r2SCAN+U+rVV10 shifted to the HSE06 gap predicts that Cl3FFe2 (C2/m, no. 12) has an index of refraction at 589 nm approximately perpendicular to the bc-plane of 1.75, a n_b(589 nm) of 1.79 and a 589 nm refractive index for polarization 10° off the c-axis of 1.81.
r2SCAN+rVV10 shifted to the HSE06 gap predicts that Cs2LaSe4Y (P-3m1, no. 164) has an ordinary refractive index at 589 nm of 2.42 and a real part of the refractive index for E ∥ c at 589 nm of 2.33.
r2SCAN+U shifted to the HSE06 gap gives IrMnO6Sr (P312, no. 149) an ordinary refractive index at 589 nm of 2.83 and a real part of the refractive index for E ∥ c at 589 nm of 2.75.
r2SCAN+rVV10 shifted to the HSE06 gap gives K2MnP2S6 (P2_1/c, no. 14) a refractive index (589 nm, nearly ⊥ ab plane) of 2.06, a n_b(589 nm) of 2.15 and a n(589 nm) at 7° from the a axis of 2.29.
r2SCAN+U shifted to the HSE06 gap predicts that Na3Tl2NiO6 (C2/m) has a refractive index (589 nm, nearly ⊥ ab plane) of 2.16, a refractive index at 589 nm in a direction 4° from the b axis of 2.37 and a n(589 nm) at 11° from the a axis of 2.63.
r2SCAN+rVV10 shifted to the HSE06 gap predicts that NaSe2Y (R-3m, no. 166) has an ordinary refractive index at 589 nm of 2.53 and a real part of the refractive index for E ∥ c at 589 nm of 2.38.
r2SCAN+rVV10 shifted to the HSE06 gap gives Br2ClCsCu2 (Cmcm, no. 63) a refractive index at 589 nm for light polarized along a of 1.91, a n_b(589 nm) of 1.89 and a real part of the refractive index for E ∥ c at 589 nm of 1.92.
r2SCAN+U+rVV10 shifted to the HSE06 gap gives AuCl6Cs2Mn (I4/mmm, no. 139) an ordinary refractive index at 589 nm of 1.84 and a real part of the refractive index for E ∥ c at 589 nm of 2.13.